First-principles data

- GaAs0.4375Sb0.5625/In0.4375Ga0.5625As0.375Sb0.625 on InAs(001): HSE06 with spin–orbit coupling conduction band discontinuity ΔE_c (positive if higher in In0.4375Ga0.5625As0.375Sb0.625) -0.050 eV, valence band discontinuity ΔE_v (positive if higher in GaAs0.4375Sb0.5625) 0.048 eV, calculated bandgap of GaAs0.4375Sb0.5625 0.287 eV, calculated bandgap of In0.4375Ga0.5625As0.375Sb0.625 0.286 eV
- Ti5O2 (510) (C2/c): DFT-r2SCAN work function φ 3.90 eV
- monolayer PtS2 on NiAl(110): r2SCAN+rVV10 with HSE06 band edges (remark: the sheet didn't stay whole; this method failed a lab check: a barrier's change between two contacts, against spectra) electron Schottky barrier 1.26 eV, hole Schottky barrier 1.39 eV
- Ba3LaAl2O8 (P2/c): DFT-r2SCAN D_calc 5.19 g/cm3
- KNaSe (Pnma): r2SCAN+rVV10 average QTAIM atomic volume of K 22.6 Å3, average QTAIM atomic volume of Na 10.3 Å3, average QTAIM atomic volume of Se 49.3 Å3
- NiWSb2 (P63/mmc): DFT-r2SCAN formation enthalpy 0.23 eV per atom
- Ag3TaSe3S (R3m): r2SCAN with spin–orbit coupling spin splitting of the valence band 0.00 meV, valence-band spin-splitting constant 0.13 eV Å, CB spin splitting 15 meV, CB spin-splitting coefficient α 0.24 eV Å
- Rb2S2 (Immm), T = 300 K: r2SCAN+rVV10 phonon frequency below which 50% of the heat is carried 30 cm^-1, phonon frequency below which 90% of the heat is carried 56 cm^-1
- NbSeCl3 (P2/c): r2SCAN+rVV10 shifted to the HSE06 gap refractive index for 589 nm light polarised parallel to the b-axis 2.39, refractive index at 589 nm for light polarized at 38° to a 2.50, n (λ = 589 nm, E at 30° to c) 2.85
- L11 NiCu: DFT-r2SCAN (remark: metallic, and in good metals electrons carry most of the heat) ratio of bulk to shear moduli (K/G) 2.39, longitudinal speed of sound 5.69 km/s, transverse sound velocity 2.95 km/s, average sound speed v_avg 3.30 km/s, Debye characteristic temperature 443 K, lower limit of lattice thermal conductivity 1.3 W/(m·K)
- Ca2GaAlO5 (Ima2), random alloy: DFT-r2SCAN mean nearest-neighbour Ga–O distance 1.94 Å, mean nearest-neighbour Al–O distance 1.87 Å
- CuFe2Ti3(PO4)6 (P1): r2SCAN+U shifted to the HSE06 gap n (λ = 589 nm, E at 48° to c) 1.86, n (λ = 589 nm, E at 45° to c) 1.87, refractive index at 589 nm for light polarized at 27° to a 1.90